DFT results

[r2SCAN+rVV10] Ti₂Ni₃Bi₃ [P4/nmm]: mean atomic volume = 20.1 Å³/atom
[r2SCAN] Zr3N2 [P-3m1]: mean atomic volume = 14.5 Å³/atom